First-principles data

- alpha-AgGaO2 [R-3m]: mBEEF (remark: doubtful) directional harmonic mean hole mass ⟨1/mh*⟩⁻¹ 0.720 m₀
- YScC3N6 [Cm]: MACE-MPA-0 (machine-learned potential) G_VRH 41.67 GPa, Hill-averaged Young's modulus 111.6 GPa, highest phonon frequency at q = 0 for the cell used in the calculation 2119 1/cm, E_mix (ref. Y2C3N6 and Sc2C3N6, both C2/m) 4.690 meV/atom, ν_VRH 0.339, polycrystalline P-wave velocity 7.392 km s⁻¹
- C10H12FeN6O2PdS4 [P-1, triclinic]: r2SCAN+rVV10 mean atoms-in-molecules (AIM) charge on S 0.30 e
- MgCu2-type BaRh2: DFT-r2SCAN Im ε_inter at ħω = 0.5 eV 77, Im ε_inter at ħω = 0.75 eV 64, Im ε_inter at ħω = 1 eV 40, Im ε_inter at ħω = 1.25 eV 20, Im ε_inter at ħω = 1.5 eV 20, Im ε_inter at ħω = 2 eV 22
- Sr3GeN [Pm-3m, cubic]: r2SCAN+rVV10 bare Drude plasma energy 2.34 eV, lowest plasmon excitation energy 6.69 eV, solar absorptance αs (opaque) 71 %, T_vis of a 10 nm film 75 %, avg. Im ε_inter for λ from 800 to 2500 nm 8.9
- BN1−xPx (x = 0.031) [F-43m, cubic], disordered solid solution: DFT-HSE06 bandgap calculated with spin–orbit coupling (SOC) 5.24 eV, calculated bandgap bowing coefficient b 14.83 eV
- AgScGeS4 [I-4]: HSE06+BSE lowest direct exciton binding energy 0.389 eV
- HgSc2Se4 [Fd-3m, cubic], (210) surface: DFT-r2SCAN surface energy γ 0.61 J/m^2